Q: What does PBEsol+SOC give for tetragonal FeCo2Ge (space group No. 123) (+1.6% biaxial strain in the (001) plane)?
A: The net magnetic moment is 1.33 μB per atom.
In experiments on unstrained FeCo2Ge (L2_1, Fm-3m), the saturation moment per atom is 1.43 μB.

Task: estimate the DFT-r2SCAN result for orthorhombic BBO (space group No. 60).
Answer: elastic constant (C44) 13.1 GPa, elastic constant (C55) 14.8 GPa and elastic constant (C66) 68.0 GPa

Task: estimate the DFT-r2SCAN result for hexagonal SrLaGa4 (space group No. 191).
Answer: mean interband ε2 from 800 to 2500 nm 21

Task: estimate the DFT-HSE06 result for trigonal MgCu2S2 (space group No. 164).
Answer: formation energy -0.79 eV per atom

Q: What does DFT-r2SCAN give for trigonal NaBaLaH6 (space group No. 143)?
A: The formation energy is -0.56 eV per atom.

Task: estimate the DFT-HSE06 result for migration of the germanium interstitial in zircon-type ZrSiO4 (+4 charge state) (remark: r2SCAN's barrier changed by +0.51 eV from the smaller supercell to the larger, so it may not be converged in the cell's size).
Answer: migration barrier (along [0 0 1]) 1.29 eV

Q: What does DFT-r2SCAN give for chalcopyrite ZnSiSb2 (+1% biaxial strain in the (100) plane, other dimensions held)?
A: The lowest optical phonon at the zone centre (negative if imaginary) is 61.67 cm⁻¹.

Task: estimate the DFT-PBEsol result for monoclinic Pb4S3Te (space group No. 12).
Answer: volume 27.5 Å³ per atom